Simulation summary

[G0W0 from r2SCAN+U with spin-orbit coupling] CuPdO2 (P2/m), start: r²SCAN+U: conduction-band-edge exchange splitting ΔEex (G₀W₀/r²SCAN+U, with SOC) = 0.00 eV